Within r²SCAN, Hf3Pd4 intermetallic [R-3, no. 148] is found to have a distance to the convex hull of 16 meV atom⁻¹, a cohesive energy (E_coh) of 5.80 eV atom⁻¹, a density of states at the Fermi level of 0.54 per eV per atom, a γ_band of 8.96 mJ/(mol K²), a crystal density of 12.95 g/cm³ and a spin-orbit-corrected formation energy per atom of -0.735 eV atom⁻¹.
Within r2SCAN, harmonic, at constant volume, ordered Hf0.75Zr0.25O2 [P-42m, no. 111] is found to have a harmonic phonon specific heat Cph at 298 K using the r2SCAN functional of 56.7 J/(mol K).
Re3Ni [Pm-3m] (element: Ni) was studied in r2SCAN, harmonic, at constant volume, where its harmonic phonon specific heat Cph at 298 K using the r2SCAN functional equals 94.8 J/(mol K).
GeHf2Si2V [Cmmm, no. 65] was studied in PBEsol+DMFT, where its electronic specific heat coefficient equals 11.694 mJ/(mol K²).
C15 Al2La was studied in r2SCAN with the coupling to phonons, where its Sommerfeld coefficient γ (r2SCAN, SOC-corrected where applicable) equals 6.97 mJ/(mol K²). As measured, Al2La (Fd-3m) has a Sommerfeld coefficient of 11.01 mJ/(mol K²) (cubic Laves, specific heat).
Within r²SCAN, Cu7Ge3 [C2/m] is found to have a distance to the convex hull of 87 meV atom⁻¹, a cohesive energy (E_coh) of 3.80 eV atom⁻¹, a density of states at the Fermi level of 0.29 per eV per atom, a γ_band of 6.8 mJ/(mol K²) and a crystal density of 8.62 g/cm³.
Within r2SCAN+rVV10, BaSrZn3 intermetallic [Cmcm, no. 63] is found to have a distance to the convex hull of 22 meV atom⁻¹, a cohesive energy (E_coh) of 2.04 eV atom⁻¹, a density of states at the Fermi level of 0.80 per eV per atom, a γ_band of 9.45 mJ/(mol K²) and a crystal density of 4.79 g/cm³.
Within r²SCAN, Ti6GaC (titanium gallium carbide) [R-3, no. 148] is found to have a distance to the convex hull of 94 meV atom⁻¹, a cohesive energy (E_coh) of 5.20 eV atom⁻¹, a density of states at the Fermi level of 0.65 per eV per atom, a γ_band of 12.24 mJ/(mol K²) and a crystal density of 4.93 g/cm³.
Within PBEsol+DMFT, CoAuCu intermetallic [P3m1, no. 156] (+3% biaxial strain parallel to (11-20)) is found to have an electronic specific heat coefficient of 106.83 mJ/(mol K²).
Sc5PdAu4 intermetallic [P4/mmm, no. 123] was studied in r²SCAN, where its distance to the convex hull equals 6 meV atom⁻¹, its cohesive energy (E_coh) equals 4.66 eV atom⁻¹, its density of states at the Fermi level equals 0.59 per eV per atom, its γ_band equals 14.0 mJ/(mol K²), its crystal density equals 9.74 g/cm³ and its spin-orbit-corrected formation energy per atom equals -0.890 eV atom⁻¹.
Within r²SCAN, TlCuZrSe3 (thallium copper zirconium selenide) [Cmcm, no. 63] is found to have a Cv(50 K) of 68.4 J/(mol K), a Cv(100 K) of 114.0 J/(mol K), a Cv(200 K) of 138.6 J/(mol K), a Cv(298 K) of 144.6 J/(mol K), a Cv(600 K) of 148.2 J/(mol K) and a Cv(1000 K) of 149.4 J/(mol K).
Within r²SCAN, Y4CoGe8 (yttrium cobalt germanide) [Pmm2, no. 25] is found to have a distance to the convex hull of 33 meV atom⁻¹, a cohesive energy (E_coh) of 4.67 eV atom⁻¹, a density of states at the Fermi level of 0.37 per eV per atom, a γ_band of 11.3 mJ/(mol K²) and a crystal density of 6.28 g/cm³.